intermetallic CaCoCu₂ in R3m, #160; GGA-PBEsol (remark: another spin order may be lower); total moment μ_tot 0.95 μB per formula unit
α-NaAlO2 in R-3m; r²SCAN; total spin moment per formula unit 0.00 μB
iron cobalt zinc nitride (Fe₂CoZnN) in P4/mmm, #123; r²SCAN; total magnetic moment per formula unit 5.93 μB
SbBrCl₂ in Pnma, #62; HSE06+D3; total spin moment 0.00 μB per formula unit
Na₄CaScP₃O₁₂ in R3c, #161; r²SCAN; total magnetic moment 0.00 μB/formula unit
SrCo2O3 in Cmcm; r²SCAN+U; total moment μ_tot 0.00 μB per formula unit
barium vanadium oxide (Ba₃VO₅) in I4/mcm, #140; HSE (remark: the magnetic order is undecided); magnetic moment 0.00 μB per formula unit
V₂O₅H₃ in Cm, #8; r²SCAN+rVV10; net magnetic moment per f.u. 0.00 Bohr magnetons